r2SCAN meta-GGA gives Sr3PbS4 [#123] a lowest optical phonon at the zone centre (negative if imaginary) of 14.74 cm⁻¹, a mean electronic relative permittivity of 6.011 and a long-wavelength refractive index (mean over directions) of 2.452.

r2SCAN meta-GGA predicts that K3PdH5 [#127] has a bulk modulus of 19 GPa.

an optimally tuned hybrid with spin-orbit coupling predicts that RbY2CuS4 [#63] has a calculated band gap of 2.56 eV.

r2SCAN meta-GGA gives ordered V3Ge0.5Si0.5 [#200] a magnetisation of 0.15 T and a spin polarisation at Fermi level of -43 %.

r2SCAN shifted to the HSE06 gap predicts that AgPtF4 [#140] has a calculated onset above band gap of 0.09 eV, an onset of direct absorption at 10 per μm of 1.79 eV, a direct absorption at 589 nm of 67 per μm and an efficiency of an ideal solar cell 0.5 μm thick by direct absorption of 28.0 %.

HSE06 hybrid DFT predicts that scheelite-type potassium perruthenate has a calculated least direct gap of 1.76 eV.

r2SCAN meta-GGA gives La8Te [#189] an energy of formation of -0.36 eV/atom.

r2SCAN meta-GGA gives NiAs-type nickel bismuthide a plasma energy (a) of 6.7 eV and a plasma energy (c) of 5.9 eV.

r2SCAN meta-GGA predicts that VNiZn [I4mm] has a quadrupole coupling size (Ni) of 1.09 MHz, a highest NQR line (Ni) of 0.570 MHz, a field gradient Vzz (Zn) of -2.30 ×10²¹ V/m², a field gradient's asymmetry (Zn) of 0.07, a quadrupole coupling size (Zn) of 6.78 MHz and a highest NQR line (Zn) of 2.03 MHz.

HSE06+SOC gives the Si0.875Ge0.0625Sn0.0625–Si heterointerface, coherently strained to (001)-oriented Si an electron barrier from the first layer into the second of 0.002 eV, a hole barrier from the first layer into the second of 0.299 eV, a calculated first layer's gap of 0.822 eV and a calculated second layer's gap of 1.123 eV.

r2SCAN+rVV10 gives Ca3SnSe4 [#123] a net moment of 0.00 μB/atom.

r2SCAN+rVV10 with HSE06 band edges predicts that a missing selenium atom in ordered Mg0.5Cd0.5Se [#156] (site 1a at 0 0 0.63) has a zero phonon line (hole capture at charge +1) of 1.52 eV, a mean phonon energy (hole capture at charge +1) of 10 meV and a classical barrier to nonradiative capture (hole capture at charge +1) of 0.02 eV.

r2SCAN and r2SCAN+rVV10 predicts that CaSb2F8 [#12] has a static permittivity of 13.0.

r2SCAN+SOC gives holes in the valence band of Pd3S [#63] (remark: The undoped crystal's own electrons and holes change the coefficient by 10 μV/K or more up to 10²¹ per cm³ at 300 K, up to 10²¹ at 600 K and up to 10²¹ at 900 K, and the second set's often at heavier doping and lower temperature too. Those values, of which some even have their sign reversed, hang on the overlap, and on giving electrons and holes the same relaxation time. r2SCAN can close a real gap. HSE06 gives these bands no gap) a Seebeck coefficient at 900 K (doping 1e+18 per cm³) of -14 μV/K, a Seebeck coefficient at 900 K (doping 1e+19 per cm³) of -14 μV/K, a Seebeck coefficient at 900 K (doping 1e+20 per cm³) of -13 μV/K and a Seebeck coefficient at 900 K (doping 1e+21 per cm³) of -6 μV/K.

r2SCAN+rVV10 predicts that PtTe4Cl [#12] has a field gradient Vzz (Cl) of -8.70 ×10²¹ V/m², a field gradient's asymmetry (Cl) of 0.84, a quadrupole coupling size (Cl) of 17.2 MHz and a highest NQR line (Cl) of 9.54 MHz.

In the lab, CdF2 (C1 (fluorite), Fm-3m) shows a refractive index of 1.56 (at 589 nm). HSE06+BSE predicts that cadmium fluoride [#136] has a binding energy of the lowest direct exciton of 0.811 eV and a refractive index at 589 nm with excitons of 1.618.